First-principles data

According to DFT-PBEsol, tetragonal In$_{2}$Ga$_{2}$AlP$_{5}$ [I$\bar{4}$m2, No. 119] has a formation energy of -0.34 eV per atom.

According to DFT-r2SCAN, La3Ni8Zn [R3m] has a field gradient Vzz (Zn) of -2.09 ×10²¹ V/m², a field gradient's asymmetry (Zn) of 0.00, a quadrupole coupling size (Zn) of 6.15 MHz and a highest NQR line (Zn) of 1.85 MHz.

According to r²SCAN+rVV10, Cu1 Dy3 Se7 Sn1 [P6$_3$, no. 173] has a volume of 23.8 Å³ per atom.

According to DFT-r2SCAN, a P–vacancy defect pair (PSi–VSi) in beta-silicon nitride (remark: P_Si–v_Si(-5) may not be converged; P_Si–v_Si can rearrange into a lower defect) has a transition level above valence band (-3/-5) of 5.07 eV.

At the r²SCAN+rVV10 level, glassy Si-O-N (N/(N+O) = 0.67) (remark: a learned potential made the glass) shows a Cahill-Pohl minimum thermal conductivity at 300 K of 1.5 W/(m K), a Cahill-Pohl minimum thermal conductivity at high temperature of 2.1 W/(m K), a longitudinal speed of sound of 9.00 km/s and a transverse speed of sound of 5.25 km/s.

According to r²SCAN+rVV10, tetragonal Cu$_{2}$SiTe$_{4}$ [P$\bar{4}$2m, No. 111] has a unscreened plasma energy of free electrons of 3.49 eV, a least unscreened plasma energy over polarisations of 3.33 eV, a lowest plasmon of 1.54 eV, a width of clear window above plasmon of 0.00 eV, a sunlight absorbed by an opaque piece of 58 % and a daylight through a 10 nm film of 71 %.

According to DD-RSH-CAM, triclinic C$_{6}$H$_{2}$B$_{2}$Cl$_{2}$Se$_{4}$ [P$\bar{1}$, No. 2] (under 2 GPa pressure) has a calculated band gap of 4.70 eV.

At the r²SCAN+U level, tetragonal Ca$_{2}$FeO$_{4}$ [I4$_{1}$/acd, No. 142] shows a field gradient Vzz (Ca) of -3.13 ×10²¹ V/m², a field gradient's asymmetry (Ca) of 0.82, a quadrupole coupling size (Ca) of 3.09 MHz, a highest NQR line (Ca) of 0.614 MHz, a field gradient Vzz (Fe) of -0.10 ×10²¹ V/m² and a field gradient's asymmetry (Fe) of 0.00.

According to DFT-r2SCAN, Ta3Mn7FeAl [P3m1] has a bulk modulus of 133 GPa.

At the r²SCAN+rVV10 level, triclinic CuP$_{15}$ [P$\bar{1}$, No. 2] shows a mean Bader charge (Cu) of 0.33 e and a mean Bader charge (P) of -0.02 e.

According to HSE06+SOC, electron carriers in rhombohedral CaMgIn$_{4}$S$_{8}$ [R3m, No. 160] has a Seebeck coefficient at 900 K (doping 1e+18 per cm³) of -398 μV/K, a Seebeck coefficient at 900 K (doping 1e+19 per cm³) of -209 μV/K and a Seebeck coefficient at 900 K (doping 1e+20 per cm³) of -72 μV/K.

According to r²SCAN+rVV10, trigonal BiPtTe [P3m1, No. 156] has a states at the Fermi level of 0.46 per eV per atom.

At the DFT-r2SCAN level, monoclinic Pr$_{2}$(CN$_{2}$)$_{3}$ [C2/m, No. 12] (remark: 4f levels left out) shows an energy above hull of 0.0 meV/atom and a density of 4.18 g/cm³.

At the r²SCAN+rVV10 level, the WS$_{2}$ monolayer/AuAl$_{2}$ (111) interface shows a unrelaxed work of separation of 0.554 J/m², a spacing of 2.51 Å and a work function of the contact of 4.41 eV.

At the DFT-r2SCAN level, cubic CuAgAuIn [F$\bar{4}$3m, No. 216] shows a states at Fermi level with spin-orbit coupling of 0.26 per eV per atom.

According to DFT-r2SCAN, orthorhombic LaMg$_{2}$VN$_{4}$ [Pmn2$_{1}$, No. 31] has a largest Pockels coefficient of 5.03 pm/V, a largest n3r of 72.0 pm/V and a largest n3r over the permittivity along the field of 4.32 pm/V.